formula  symmetry  functional  net magnetic moment [μB per formula unit]
Li3In3SiTe4Se4  P2, monoclinic  r²SCAN+rVV10  0.00